Computed values

C18H12BeN2O2S2 [Aea2] was studied in r²SCAN+rVV10 shifted to the HSE06 gap, where its static index of refraction (electronic only) equals 1.92, its optical dielectric constant equals 3.70, its refractive index at a wavelength of 589 nm equals 2.04, its Δn (long-wavelength limit) equals 0.225, its Δn(589 nm) equals 0.220 and its Abbe's number equals 8.7.